- Ir5Mn (Cmmm): DFT (PBEsol) current-weighted average electron MFP ⟨ℓ⟩ at 300 K 6.8 nm, current spin polarization (majority spin positive) 22 %
- Sc2FeCo3 (R-3m): DFT (r2SCAN) (remark: doubtful) single-crystal elastic constant C44 40.41 GPa, orbital moment of the most magnetic element 0.038 μ_B, VRH Poisson's ratio 0.361, longitudinal sound velocity vl (polycrystalline) 5.495 km s⁻¹, polycrystalline transverse sound velocity 2.561 km s⁻¹, Debye temperature ΘD from the average sound velocity 357.1 K
- In4O8SrY (R3m): DFT (r2SCAN) fraction of daylight transmitted by a 10-nm-thick film 92 %, hyperbolic bandwidth 0.13 eV, average imaginary part of the interband relative permittivity (800–2500 nm) 0.37
- MgSr2Zn3 (Imm2): DFT (r2SCAN) average Bader volume per Sr atom 22.2 Å^3, average Bader volume per Mg atom 18.8 Å^3, average Bader volume per Zn atom 33.7 Å^3
- CsI3Mg (P63/mmc): r²SCAN+U formation enthalpy -1.48 eV per atom
- BNiPd2 (Pmma): DFT (r2SCAN) ratio of absorption cross-section to particle volume for a small sphere suspended in water at wavelengths of 400 to 700 nm 17 μm²/μm³, ratio of absorption cross-section to particle volume for a small sphere suspended in water at wavelengths of 700 to 1350 nm 4.3 μm²/μm³
- Al4AsGaN4 (I-4m2), uniaxial strain ε = -1.5% along [001]: r²SCAN+rVV10 V/N 12.4 Å³/atom
- Cr2SnTe4 (Fd-3m): hybrid DFT (HSE06) theoretical E_gap 0.00 eV
- AlFeZr (Cmcm): DFT (r2SCAN) modulus of elasticity in shear 79 GPa, modulus of elasticity 192 GPa
- H3HfNi (Cmcm): DFT (r2SCAN) bulk modulus 172 GPa
- MgTa2O6 (100) with a BaAgP (10-10) overlayer: r²SCAN+rVV10 ideal work of separation (W_sep) 0.846 J/m^2, closest atomic contact across the interface 2.09 Å, interfacial dipole energy -1.20 eV
- Cs2HfTe6Tm2 (C2/m): hybrid DFT (HSE06) (remark: 4f levels left out) theoretical direct band gap 1.99 eV, theoretical fundamental gap including spin–orbit effects 1.11 eV, theoretical lowest direct bandgap including spin-orbit interaction 1.62 eV